DFT results

- Ti2ZnGe3 (Amm2): r2SCAN L* (CIELAB colour) 78, a* coordinate in CIELAB color space -1, CIELAB b* (+ yellow, − blue) 3, CIELAB chroma 3
- Ba2RhZnN (P2_1/m): r2SCAN+rVV10 L* (CIELAB colour) 69, a* coordinate in CIELAB color space 1, CIELAB b* (+ yellow, − blue) -1, CIELAB chroma 1
- In3Sn2Bi (P21/m): r2SCAN L* (CIELAB colour) 92, a* coordinate in CIELAB color space 0.00, CIELAB b* (+ yellow, − blue) -2, CIELAB chroma 2
- YAg2Ga2 (I4/mmm): r2SCAN L* (CIELAB colour) 76, a* coordinate in CIELAB color space 9, CIELAB b* (+ yellow, − blue) 8, CIELAB chroma 12